DFT results

| Crystal | Space group | System | Method | Remark | Result |
|---|---|---|---|---|---|
| LaBi₂O₄Te | No. 123 | - | r2SCAN meta-GGA | - | reflectance at 450 nm 23 %; reflectance at 550 nm 16 %; reflectance at 633 nm 12 %; reflectance at 650 nm 11 % |
| 2H-VS2 | P63/mmc | (0001) surface, ending in S over V | r²SCAN+rVV10 | - | computed Eg(surface) 0.12 eV |
| Pmc21 AlGaN2(010) [wurtzite (10-10)] on Fm-3m LiCl(100) | - | - | r²SCAN+rVV10 with HSE06 band edges | - | ΔEv (film relative to the substrate) 1.55 eV; ΔEc (film relative to the substrate) -1.96 eV |
| MgV₂S₆ | No. 12 | +3% biaxial strain in the (001) plane, other dimensions held | r2SCAN meta-GGA | without LO-TO splitting | highest-frequency Γ mode without LO–TO splitting 535 1/cm |
| CsAcGeO₄ | No. 11 | - | r2SCAN meta-GGA | - | number of 5p electrons per cesium atom in filled states 5.9; Cs 5p-band center vs. VBM (occupied states) -6.63 eV; number of 6d electrons per actinium atom in filled states 1.1; Ac 6d-band center vs. VBM (occupied states) -1.97 eV; number of 5f electrons per actinium atom in filled states 0.4; Ac 5f-band center vs. VBM (occupied states) -1.73 eV |
| Mg₅Te₄S | No. 119 | - | r²SCAN and r²SCAN+rVV10 | - | highest linear electro-optical (Pockels) coefficient 0.89 pm/V; largest product of the cubed refractive index and the Pockels coefficient 9.44 pm/V; highest n³r normalized by the relative permittivity in the field direction 1.30 pm/V |
| Y₂Ni₂In | No. 127 | - | r2SCAN meta-GGA | - | 11 component of the elastic stiffness tensor in Voigt notation 127 GPa; 12 component of the elastic stiffness tensor in Voigt notation 70.1 GPa; 13 component of the elastic stiffness tensor in Voigt notation 69.3 GPa; 33 component of the elastic stiffness tensor in Voigt notation 116 GPa; 44 component of the elastic stiffness tensor in Voigt notation 50.6 GPa; 66 component of the elastic stiffness tensor in Voigt notation 45.6 GPa |
| Pt4AgZn5 | P4/mmm | - | r2SCAN meta-GGA | - | imaginary part of the dielectric constant due to interband transitions at 0.5 eV 43; imaginary part of the dielectric constant due to interband transitions at 0.75 eV 28; imaginary part of the dielectric constant due to interband transitions at 1 eV 20; imaginary part of the dielectric constant due to interband transitions at 1.25 eV 16; imaginary part of the dielectric constant due to interband transitions at 1.5 eV 14; imaginary part of the dielectric constant due to interband transitions at 2 eV 12 |
| Ag3Mn2Br8 | C2/m | - | r²SCAN+U+rVV10 | - | ωp 0.88 eV; √⟨v_F²⟩ 1.26 ×10⁵ m/s; bulk resistivity × electron mean free path 88.2 ×10⁻¹⁶ Ω m²; plasma frequency along the direction where it is lowest 0.24 eV; plasma frequency along the direction where it is highest 1.08 eV; ρλ product along the best axis 59.8 ×10⁻¹⁶ Ω m² |
| A15 Nb₃Te(110) deposited on pyrochlore Ca₂Ta₂O₇(110) | - | - | r²SCAN+rVV10 | this method failed a lab check: work of separation | work of separation W_sep 2.23 J/m^2 |
| Zr2S3Te | P3m1 | - | r²SCAN+rVV10 | - | atomic volume 24.8 Å³/atom |
| MgRhZn₂ | No. 139 | - | r2SCAN meta-GGA | metallic, and in good metals electrons carry most of the heat | bulk-to-shear modulus ratio 2.64; longitudinal wave velocity 4.93 km s⁻¹; transverse elastic wave velocity vt 2.48 km s⁻¹; average speed of sound 2.78 km s⁻¹; characteristic Debye temperature Θ 341 K; minimum phonon thermal conductivity 0.94 W/(m K) |
| NbCoSi | No. 216 | +1.5% uniaxial strain along [111] | r2SCAN meta-GGA | - | frequency of the lowest Γ-point optical mode (negative values denote imaginary frequencies) 279.9 1/cm; lattice thermal conductivity at 300 K, averaged over x, y and z 35.24 W/(m K); phonon thermal conductivity perpendicular to the c-axis at 300 K 35.64 W/(m K); phonon thermal conductivity along the c-axis at 300 K 34.45 W/(m K); directionally averaged lattice thermal conductivity at 300 K without isotope scattering 35.42 W/(m K) |
| MnGaAlSe4 | I-4 | - | r²SCAN+rVV10 | - | distance to the convex hull 1 meV atom⁻¹; cohesive energy Ec 3.89 eV/atom; volumetric mass density 4.49 g/cm^3 |
| LuBiMg2O6 | P-1 | (1-10) surface | r2SCAN meta-GGA | - | adsorption energy of atomic hydrogen on a surface anion -1.08 eV |
| AgCuAl₂S₄ | No. 121 | - | HSE06 hybrid DFT | - | computed direct band gap 2.58 eV |
| Ba4AuSe3 | Pm-3m | - | r²SCAN+rVV10 | - | computed energy band gap 0.00 eV |
| Fe₅Ge₃ | No. 63 | - | r2SCAN meta-GGA | - | number of 3d electrons per iron atom in filled states 6.8; occupied Fe 3d band centre relative to EF -2.84 eV; number of 4s electrons per germanium atom in filled states 1.4; occupied Ge 4s band centre relative to EF -10.01 eV; number of 4p electrons per germanium atom in filled states 3.2; occupied Ge 4p band centre relative to EF -4.63 eV |
| C₂H₅ClZn | No. 61 | - | r²SCAN+rVV10 | - | computed direct band gap 4.03 eV |
| HfRh₆Si₄ | No. 187 | Ir-for-Rh substitution (5-fold site), 1 in 18 | r2SCAN meta-GGA | - | electronic density of states near the Fermi level (within about 0.4 eV) 0.382 states/eV per atom |
| ZnIr₂S₄ | No. 227 | - | r²SCAN + SOC | The undoped crystal's own electrons and holes change the coefficient by 10 μV/K or more up to 10¹⁸ per cm³ at 900 K, and the second set's often at heavier doping and lower temperature too. Those values hang on the gap, and on giving electrons and holes the same relaxation time. r2SCAN usually makes a gap too narrow. HSE06 gives these bands a gap of 2.13 eV | carrier concentration n = p in the undoped material at 900 K 2.2e+17 cm^-3 |
| NiAu₄Ag | No. 123 | - | HSE06 hybrid DFT | without LO-TO splitting | highest-frequency Γ mode without LO–TO splitting 209 1/cm |
| Sr₂Sc₂Si₂O | No. 139 | - | r2SCAN meta-GGA | without LO-TO splitting | highest-frequency Γ mode without LO–TO splitting 389 1/cm |
| wurtzite-stannite Cu2CdGeS4 | Pmn21 | (010) surface | DD-RSH-CAM, as a correction to r²SCAN+rVV10 | - | depth of the valence band maximum below the vacuum level from DD-RSH-CAM 6.22 eV; surface electron affinity (EA) from the DD-RSH-CAM hybrid functional 3.96 eV |
| CuAl₃As₂Se₂ | No. 115 | - | r2SCAN meta-GGA | - | average on-site harmonic force constant for copper 61 N/m; average on-site harmonic force constant for aluminum 162 N/m; average on-site harmonic force constant for arsenic 184 N/m; average on-site harmonic force constant for selenium 142 N/m |
| MgCoNi₂C | No. 123 | - | HSE06 hybrid DFT | doubtful: it includes the strain energy of another functional's geometry | ΔHf -0.03 eV/atom |
| Sr₂Pd₃In₆ | No. 189 | - | r2SCAN meta-GGA | - | maximum ρλ over the transport axes 20.0 ×10⁻¹⁶ Ω m² |
| MnGeTeO₆ | No. 163 | at 300 K | r²SCAN+U | - | phonon thermal conductivity (κph) 11 W/(m K); monoisotopic lattice thermal conductivity 11 W/(m K); lattice thermal conductivity including grain-boundary scattering (100 nm grains) 6.7 W/(m K); lattice thermal diffusivity αL 4.0 mm²/s; volumetric heat capacity at constant volume 2.63 MJ/(m³ K); heat-capacity-weighted anharmonic linewidth-to-frequency ratio in percent 1.2 |
| B3AsSb2 | Cm | - | DFT (PBEsol) | - | atomic volume 16.5 Å³/atom |
| Y₃MgC | No. 221 | - | r2SCAN meta-GGA | - | bulk modulus B 70 GPa |
| Cs₂Cu₇Nb₃Te₁₂ | No. 44 | temperature: 300, bands: hse06, carriers: electrons, doping: 19 | r²SCAN's bands fitted to HSE06's (with spin-orbit coupling) | - | electronic band gap used (HSE06 hybrid functional, spin-orbit effects included) 1.54 eV |
| stannite-type copper cobalt tin sulfide | - | - | r²SCAN and PBEsol+U | - | total (electronic + ionic) dielectric constant 14.6 |